DFT results

| compound | space group | method | result |
|---|---|---|---|
| Zn2NiWRe2O14 | No. 163 | r²SCAN+rVV10 | conventional cell volume (40 atoms) 498.4 Å³ |
| AgCoNbO4 | No. 95 | PBE+U | conventional cell volume (Z = 4) 364.0 Å³ |